{"compound": "Ga2ScY2", "space_group": "P4/mbm, no. 127", "method": "DFT (r2SCAN)", "mean Bader charge on yttrium atoms [e]": 1.48, "mean Bader charge on scandium atoms [e]": 0.92, "mean Bader charge on gallium atoms [e]": -1.94}
{"compound": "IrNiSe4", "space_group": "C2/m, no. 12", "method": "r2SCAN+rVV10", "real part of the dielectric constant at a wavelength of 633 nm": -2.5, "dielectric loss factor ε″ at 633 nm wavelength": 15}